Computed values

| formula | symmetry | case | theory | interstitial carbon binding energy [eV] | excess volume of the cell with one added C atom over the pristine cell [Å³] | net cell magnetic moment change ΔM for one added C atom [μ_B] |
|---|---|---|---|---|---|---|
| YNi₄Sn | Cmmm | C interstitial (Cᵢ) | r2SCAN | -0.84 | 10.6 | 0.00 |